Al$_{3}$MnO$_{6}$ [P1]; r²SCAN+U; unit cell volume (Z = 1): 89.40 Å³
H4MnO2F2 [C2/m]; rev-vdW-DF2; unit cell volume: 162.4 Å³; number of atoms in the cell: 18; volume per atom: 9.025 Å³
Bi$_{2}$CaO$_{5}$ [Cmcm]; r²SCAN; cell volume (32 atoms): 544.6 Å³; volume per atom: 17.02 Å³
Ir$_{2}$CoTa [P4/mmm]; r²SCAN; unit cell volume (Z = 1): 56.36 Å³; volume per atom: 14.09 Å³
PdCa$_{3}$Ba [I4mm]; GGA-PBEsol; volume of the conventional unit cell (10 atoms): 377.7 Å³
SnCdSrH$_{2}$ [P3m1]; PET-OMat-S (machine-learned potential); volume of the unit cell (Z = 1): 98.91 Å³
osbornite (TiN); GGA-PBE; unit-cell volume (8 atoms): 76.88 Å³
Mo$_{6}$GeSi [Pm-3]; rev-vdW-DF2; unit cell volume: 118.8 Å³; number of formula units Z: 1
Co$_{2}$LaSi$_{2}$ [Fmmm]; HSE12s+SOC; cell volume V: 314.6 Å³; number of formula units Z: 4
TlPd$_{2}$Tm$_{3}$Dy$_{2}$ [I-42m]; r²SCAN; unit cell volume: 799.4 Å³; number of formula units Z: 4
Cd2AlNbS6 [R3]; GGA-PBE; unit cell volume (hexagonal axes): 652.0 Å³; number of formula units Z: 3
SiGe [C2/m]; GGA-PBEsol; cell volume V (16 atoms): 340.6 Å³
CsSb$_{4}$O$_{6}$Cl [P6/mmm]; r²SCAN+rVV10; cell volume V: 271.7 Å³; number of atoms in the cell: 12
Zr$_{2}$SrBaO$_{6}$ [Fm-3m]; PET-MAD-S 1.6 (machine-learned potential); unit cell volume (40 atoms): 581.9 Å³
Zn3WN4 [I-42m]; DFT-LDA; unit-cell volume (Z = 2): 186.1 Å³
TaCs2I6 [#164]; r²SCAN; volume of the unit cell: 395.6 Å³; number of formula units Z: 1
C$_{10}$H$_{8}$BCl$_{2}$N$_{2}$ [P-1]; r²SCAN+D3(BJ); conventional cell volume (46 atoms): 499.4 Å³; volume per atom: 10.86 Å³
Al$_{3}$SbTe$_{2}$ [C2/m]; HSE; unit cell volume (Z = 2): 288.0 Å³
ordered Hf$_{0.5}$Zr$_{0.5}$Ga [I4$_{1}$md]; MACE-MPA-0 (machine-learned potential); volume of the conventional unit cell: 303.0 Å³; number of atoms in the cell: 16
Bi$_{2}$MgRa$_{2}$ [Ibam]; r²SCAN+rVV10; unit-cell volume (Z = 4): 834.8 Å³; volume per atom: 41.74 Å³
Hg$_{4}$PbSe$_{5}$ [I-4m2]; PET-OMAD-S+D3(BJ) (machine-learned potential); cell volume: 592.1 Å³; number of formula units Z: 2; volume per atom: 29.61 Å³
GaRhCaGe$_{2}$ [I-4m2]; r²SCAN; volume of the unit cell (10 atoms): 182.4 Å³
AgCr$_{6}$Se$_{8}$ [R-3]; r²SCAN; unit cell volume (hexagonal axes, 45 atoms): 824.7 Å³
ULi$_{2}$F$_{8}$ [I4/mmm]; HSE; cell volume V: 276.8 Å³; number of atoms in the cell: 22